First-principles data

crystal & space group & theory & electrons per atom (filled shells, Ta 5d) & band centre from the valence band top (filled shells, Ta 5d) [eV] & electrons per atom (filled shells, As 4s) & band centre from the valence band top (filled shells, As 4s) [eV] & electrons per atom (filled shells, As 4p) & band centre from the valence band top (filled shells, As 4p) [eV] \\
\hline
Ta$_{3}$AsP$_{6}$O$_{24}$ & R3, rhombohedral & DFT (r2SCAN) & 2.3 & -5.88 & 1.8 & -7.10 & 1.4 & -6.26 \\